Task: estimate the Boltzmann equation in r2SCAN, with Si's mass set to 72.6 result for beta-cristobalite silicon dioxide (I-42d, #122) (temperature: 300, mass of: Si, mass: 72.6).
Answer: κl,avg (300 K, BTE, r2SCAN, mass of one element modified) 9.53 W/m·K, maximum directional κL at 300 K from the r2SCAN phonon Boltzmann transport equation with one element's mass modified 10.12 W/m·K, smallest principal component of the lattice thermal conductivity tensor at 300 K from the Boltzmann transport equation with r²SCAN and a modified mass for one element 8.34 W/m·K, lattice thermal conductivity anisotropy κ_max/κ_min at 300 K with one element's mass changed (BTE, r2SCAN) 1.21, orientationally averaged lattice thermal conductivity κl at 300 K with monoisotopic elements and mass substitution on one species (Peierls–Boltzmann equation, r2SCAN) 9.55 W/m·K and mean fractional linewidth ⟨Γ/ω⟩ at T = 300 K from the phonon BTE (r2SCAN, one element assigned a different mass) 2.86 %

Q: What does Boltzmann equation in r2SCAN+rVV10, with Ca's mass set to 87.6 give for Ca5 Cr1 N5 (C2/m, #12) (temperature: 300, mass of: Ca, mass: 87.6)?
A: The κl,avg (300 K, BTE, r2SCAN, mass of one element modified) is 3.48 W/m·K, the maximum directional κL at 300 K from the r2SCAN phonon Boltzmann transport equation with one element's mass modified is 4.13 W/m·K, the smallest principal component of the lattice thermal conductivity tensor at 300 K from the Boltzmann transport equation with r²SCAN and a modified mass for one element is 2.41 W/m·K, the lattice thermal conductivity anisotropy κ_max/κ_min at 300 K with one element's mass changed (BTE, r2SCAN) is 1.71, the orientationally averaged lattice thermal conductivity κl at 300 K with monoisotopic elements and mass substitution on one species (Peierls–Boltzmann equation, r2SCAN) is 3.50 W/m·K and the mean fractional linewidth ⟨Γ/ω⟩ at T = 300 K from the phonon BTE (r2SCAN, one element assigned a different mass) is 2.48 %.

Task: estimate the Boltzmann equation in r2SCAN+rVV10, with Mg's mass set to 184 result for MgPo (F-43m) (temperature: 300, mass of: Mg, mass: 184.0).
Answer: κl,avg (300 K, BTE, r2SCAN, mass of one element modified) 4.77 W/m·K, maximum directional κL at 300 K from the r2SCAN phonon Boltzmann transport equation with one element's mass modified 4.77 W/m·K, smallest principal component of the lattice thermal conductivity tensor at 300 K from the Boltzmann transport equation with r²SCAN and a modified mass for one element 4.77 W/m·K, lattice thermal conductivity anisotropy κ_max/κ_min at 300 K with one element's mass changed (BTE, r2SCAN) 1.00, orientationally averaged lattice thermal conductivity κl at 300 K with monoisotopic elements and mass substitution on one species (Peierls–Boltzmann equation, r2SCAN) 4.93 W/m·K and mean fractional linewidth ⟨Γ/ω⟩ at T = 300 K from the phonon BTE (r2SCAN, one element assigned a different mass) 1.95 %

Task: estimate the Boltzmann equation in r2SCAN, with Mg's mass set to 65.4 result for Mg1 O2 Zn1 (Pna2_1, #33) (temperature: 300, mass of: Mg, mass: 65.4).
Answer: κl,avg (300 K, BTE, r2SCAN, mass of one element modified) 42.13 W/m·K, maximum directional κL at 300 K from the r2SCAN phonon Boltzmann transport equation with one element's mass modified 44.96 W/m·K, smallest principal component of the lattice thermal conductivity tensor at 300 K from the Boltzmann transport equation with r²SCAN and a modified mass for one element 40.11 W/m·K, lattice thermal conductivity anisotropy κ_max/κ_min at 300 K with one element's mass changed (BTE, r2SCAN) 1.12, orientationally averaged lattice thermal conductivity κl at 300 K with monoisotopic elements and mass substitution on one species (Peierls–Boltzmann equation, r2SCAN) 47.63 W/m·K and mean fractional linewidth ⟨Γ/ω⟩ at T = 300 K from the phonon BTE (r2SCAN, one element assigned a different mass) 0.72 %

Task: estimate the Boltzmann equation in r2SCAN+rVV10, with Zn's mass set to 112.4 result for S1 Se1 Zn2 (P3m1, #156) (temperature: 300, mass of: Zn, mass: 112.4).
Answer: κl,avg (300 K, BTE, r2SCAN, mass of one element modified) 25.47 W/m·K, maximum directional κL at 300 K from the r2SCAN phonon Boltzmann transport equation with one element's mass modified 27.24 W/m·K, smallest principal component of the lattice thermal conductivity tensor at 300 K from the Boltzmann transport equation with r²SCAN and a modified mass for one element 24.59 W/m·K, lattice thermal conductivity anisotropy κ_max/κ_min at 300 K with one element's mass changed (BTE, r2SCAN) 1.11, orientationally averaged lattice thermal conductivity κl at 300 K with monoisotopic elements and mass substitution on one species (Peierls–Boltzmann equation, r2SCAN) 27.23 W/m·K and mean fractional linewidth ⟨Γ/ω⟩ at T = 300 K from the phonon BTE (r2SCAN, one element assigned a different mass) 1.68 %